SmBS3 (space group Pna2_1, #33) by HSE (remark: 4f levels left out) => theoretical band gap 3.32 eV
Sr2VF7 (space group P2_1/c, #14) by r²SCAN+U => stiffness matrix element C44 43.3 GPa, stiffness matrix element C55 45.8 GPa, stiffness matrix element C66 45.6 GPa, stiffness matrix element C15 -2.0 GPa, stiffness matrix element C25 -1.0 GPa, stiffness matrix element C35 2.5 GPa
SbSO (space group I4/mmm, #139) by HISS => atomic volume 17.1 Å3/atom
Sr4Fe3RuO12 (space group P4/mmm) by r²SCAN+U => Ru NQCC (absolute value) 18.0 MHz, Ru NQR frequency ν_NQR (highest line) 5.39 MHz
HfSnO4 (space group Cmmm, #65) by r²SCAN => lattice thermal conductivity along the most conductive direction at 300 K (BTE, r2SCAN) 46.82 W/(m K)
NbW2Mo2S10 (space group Cm, #8), two-dimensional crystal, thickness 1 layer by r²SCAN+D3(BJ) => energy of cleavage 0.49 J m-2
Cs3Li2PbF9 (space group P-3m1) by r²SCAN => minimum Li–F interatomic distance 1.88 Å, minimum Pb–F interatomic distance 2.08 Å, minimum Cs–F interatomic distance 3.10 Å
BaSi4O9 (space group C2) by r²SCAN => mean distance between the barium site and the 7 closest atoms 2.699 Å